DFT results

formula & symmetry & case & experimental value & method & remark & result \\
\hline
HfCe$_{2}$Cs$_{2}$Se$_{6}$ & No. 12 & - & - & r²SCAN+rVV10 shifted to the HSE06 gap & - & refractive index at 589 nm normal to the ab plane 2.09; real part of the refractive index for E ∥ a at 589 nm 2.24; refractive index n along [010] at λ = 589 nm 2.24 \\
Al$_{4}$GaAgS$_{8}$ & No. 111 & conduction-band electrons & - & HSE06 + spin-orbit coupling & - & peak τ-scaled power factor σS²/τ at 300 K under the constraint abs(S) ≥ 100 μV K⁻¹ 9.9 ×10¹⁰ W/(m K² s) \\
RhNaS$_{2}$ & No. 166 & - & - & DFT (PBEsol) & doubtful & one-third of the trace of the high-frequency dielectric tensor 11.54; average κ$_{L}$ at 300 K 9.157 W/mK; κ$_{L}$ (⊥ c, 300 K) 12.54 W/mK; c-axis phonon thermal conductivity κ$_{ph}$ at T = 300 K 2.400 W/mK; direction-averaged lattice contribution to the thermal conductivity at 300 K with every element isotopically pure 9.177 W/mK; mean long-wavelength refractive index 3.397 \\
TaScO$_{4}$ & No. 15 & - & - & r2SCAN meta-GGA & - & bulk modulus B 173 GPa \\
In$_{2}$MgLa & No. 123 & - & - & r2SCAN meta-GGA & - & lightness (L*) 87; a* -2; b* value 5; C* (CIELAB color) 5 \\
Sn$_{3}$Sb$_{4}$ & No. 166 & - & - & r²SCAN+rVV10 & - & E$_{f}$ 0.01 eV/atom \\
KBaRhH6 & F-43m & - & - & r2SCAN meta-GGA & - & pressure coefficient of the band gap dE_g/dP 16.0 meV/GPa; computed change in band gap per unit volumetric strain -0.52 eV; computed hydrostatic deformation potential of the lowest direct gap (dE/d ln V) -0.83 eV; bulk modulus −V(∂P/∂V) 32.5 GPa \\
NbP$_{4}$ & No. 15 & - & - & DFT (PBEsol) & - & density of electronic states g(E) within roughly 0.4 eV on either side of the Fermi level 0.402 states/eV per atom \\
NiCa$_{4}$O$_{6}$(10$\bar{1}$1) surface & No. 167 & terminated by Ca over O, from the bulk band edges & - & HSE06 hybrid DFT & - & conduction band minimum below the vacuum level 2.76 eV \\
Al$_{8}$ZrSc$_{3}$ & No. 160 & - & - & r2SCAN meta-GGA & - & shear modulus 87.3 GPa; Young's modulus (Y) 204 GPa; Poisson ratio (ν) 0.17; density 3.43 g/cc; bulk modulus −V(∂P/∂V) 102 GPa; A$_{U}$ 0.02 \\
V$_{2}$Na$_{2}$As$_{2}$O & No. 139 & - & - & r2SCAN meta-GGA & - & density 4.33 g/cc; formation energy with respect to competing phases -16 meV/atom; cohesive energy of the solid 4.01 eV/atom; electronic density of states at the Fermi level N(E$_{F}$) 0.58 per eV per atom \\
amorphous Se-Sb-Ge (22 at.% Sb and 20 at.% Ge, balance Se) & - & - & - & r²SCAN with HSE06's shift & a learned potential made the glass & n (λ = 1550 nm) 3.167 \\
GaNaO$_{2}$ & No. 33 & - & - & r2SCAN meta-GGA & - & frequency of the most intense IR-active phonon 660 cm^-1; intensity of the strongest IR band 283 km/mol; total IR intensity 1781 km/mol; frequency of the highest polar LO mode 768 cm^-1 \\
Bi$_{2}$RhY$_{6}$ & No. 189 & - & - & r²SCAN+rVV10 & - & Rh spin moment magnitude (with SOC) 0.16 μ_B; total spin moment (SOC included) 3.39 μB per formula unit \\
La2Zn3Ge & Fmmm & - & - & r2SCAN meta-GGA & - & magnetic moment per atom 0.14 μB/atom \\
Ca10(PO4)6S & P-3 & - & - & r2SCAN meta-GGA & - & average volume per atom 12.9 Å3/atom \\
MgCo4O8 & C2/m & - & - & r²SCAN+U shifted to the HSE06 gap & - & RI at 589 nm (close to the ab-plane normal) 2.34; refractive index n along [010] at λ = 589 nm 2.90; n (λ = 589 nm, E at 3° to a) 2.95 \\
K$_{2}$N$_{2}$Se & No. 15 & - & - & r²SCAN+rVV10 & - & energy above the ground-state hull 0.0 meV/atom; cohesive energy of the solid 3.63 eV/atom; density 2.62 g/cc \\
Al$_{4}$Pd$_{2}$ScSr & No. 38 & - & - & r2SCAN meta-GGA & - & elastic stiffness C11 123 GPa; elastic stiffness C12 80.4 GPa; elastic stiffness C13 39.9 GPa; elastic stiffness C22 157 GPa; elastic stiffness C23 61.0 GPa; elastic stiffness C33 75.5 GPa \\
MgTe & No. 160 & pressurized to 2 GPa & MgTe (zincblende, F-43m) at ambient pressure: band gap = 3.4 eV (direct, low temperature) & HSE06 hybrid DFT & - & computed min. direct gap 3.521 eV \\
ZrSe$_{3}$ & No. 11 & Br$_{Se}$, Wyck. 2e, frac. coords [0.74, 0.25, 0.45] & - & HSE06 hybrid DFT & further charges may be stable & (0/+) donor level above the valence band 1.00 eV; (0/+) donor level below the conduction band 0.04 eV \\
Co7Si & Fm-3m & - & - & r2SCAN meta-GGA & - & average volume per atom 10.8 Å3/atom \\
I4/mmm WSi2(101) on Fddd TiSi2(001), fit 2 & - & - & - & r²SCAN+rVV10 & - & interfacial work of separation 3.06 J m-2; smallest cross-interface atomic separation 2.27 angstrom; V$_{CPD}$ 1.56 eV \\
Zn$_{3}$HgSe$_{4}$ & No. 31 & Bi$_{Hg}$, 1 in every 4 substituted & - & DFT (PBEsol) & - & computed widest gap in the density of states around E$_{F}$ 0.886 eV; computed energy gap between occupied and unoccupied states 0.000 eV \\